First-principles data

With r²SCAN+rVV10, we obtain for face-centered cubic Pb (111) on cubic BAs (111)B, fit 2 (remark: this method failed a lab check: work of separation) a work of separation of 1.24 J/m².